We ran r2SCAN meta-GGA on Ca2As3PN8 (P1, triclinic) and found that its mean distance from As to its 4 nearest neighbours is 1.788 Å.